Task: estimate the r2SCAN result for hexagonal ZrCu2Al3 (P6/mmm).
Answer: total magnetic moment 0.00 μB/formula unit

Q: What does r2SCAN+rVV10 give for cubic Zr4Pt2N (Fd-3m)?
A: The total magnetic moment is 0.00 μB/formula unit.

Q: What does r2SCAN give for tetragonal HfTiCN (P4/nmm)?
A: The total magnetic moment is 0.00 μB/formula unit.

Task: estimate the r2SCAN result for cubic Co2ZrTl (Fm-3m).
Answer: total magnetic moment 0.00 μB/formula unit

Q: What does PBE give for orthorhombic UTaB4 (Cmmm)?
A: The total magnetic moment is 0.00 μB/formula unit.

Task: estimate the r2SCAN result for CaBeAsF (P4/nmm).
Answer: total magnetic moment 0.00 μB/formula unit

Task: estimate the r2SCAN result for orthorhombic Ni8Cu3Ga4Ge4 (Amm2).
Answer: total magnetic moment 0.00 μB/formula unit

Task: estimate the r2SCAN+rVV10 result for orthorhombic TeSeO4 (Pbam).
Answer: total magnetic moment 0.00 μB/formula unit

Q: What does r2SCAN+rVV10 give for monoclinic Bi2RuO6 (Cm)?
A: The total magnetic moment is 0.00 μB/formula unit.

Task: estimate the r2SCAN result for orthorhombic LuZr2As3 (Fmmm).
Answer: total magnetic moment 0.00 μB/formula unit

Task: estimate the r2SCAN+rVV10 result for hexagonal NaMo3Se3 (P63/m).
Answer: total magnetic moment 0.00 μB/formula unit

Task: estimate the r2SCAN result for monoclinic MnFe2GaN (C2/m).
Answer: total magnetic moment 0.00 μB/formula unit